Computed values

With r2SCAN+rVV10, we obtain for RbNa2Bi in Fm-3m, no. 225 a total magnetic moment per formula unit of 0.00 μB.

With DFT-r2SCAN, we obtain for EuTiF6 in Fm-3m, no. 225 a M_tot of 7.00 μB per formula unit.